{"compound": "orthorhombic IrAl7", "space_group": "Cmmm", "method": "LDA", "volume of the conventional unit cell [Å³]": 236.3, "number of atoms in the cell": 16}
{"compound": "triclinic C12H16FeN6O2S2", "space_group": "P-1", "method": "r2SCAN+rVV10", "conventional cell volume [Å³]": 386.1, "number of formula units Z": 1}